Simulation summary

When Ni2Ir2Pt (C2/m) is calculated with r2SCAN, the net magnetic moment is 0.00 μB per formula unit.
When MnNiTe (R3m) is calculated with HSE06, the total magnetic moment per formula unit is 0.00 μ_B.
We ran r2SCAN on tetragonal In1 Pt2 Sb1 Zr2 (P4̄m2) and found that its net moment per formula unit is 0.00 μB.
When orthorhombic Fe1 Mn2 Ni4 Pt2 (Immm) is calculated with BEEF-vdW (remark: not the ground state), the total spin moment is 10.96 μB per formula unit.
When Ir4Ga (I4/mmm) is calculated with PBEsol, the net moment per formula unit is 0.00 μB.
When tetragonal Al2 Cr3 Mn1 (P4mm) is calculated with r2SCAN, the magnetic moment per formula unit is 0.65 μB.
When ZnAs2Br2 (R-3m) is calculated with rev-vdW-DF2, the magnetic moment is 0.00 μB/formula unit.
We ran r2SCAN on orthorhombic As1 Cr1 Pd1 (Pnma) and found that its total magnetic moment is 3.15 μB/formula unit.